Crystal; Method; Remark; Valence band step from the substrate to the film [eV]; Conduction band step from the substrate to the film [eV]
BeTe(100) deposited on MgGeP2(001), lattice match 2; r2SCAN+rVV10 with dielectric-dependent hybrid r2SCAN band edges; not checked against measurements; 0.65; 1.11
CuBr(110) deposited on InGaAs2(112) [zincblende (110)]; r2SCAN+rVV10; not checked against measurements; 0.21; 0.85
CsBr(110) deposited on SrMnO3(110); r2SCAN+rVV10 with HSE06 band edges; -; -0.336; 3.28
F-43m ZnS(110) on Fm-3m Mg2Ge(111), fit 3; r2SCAN+rVV10 with HSE06 band edges; -; -1.92; 1.06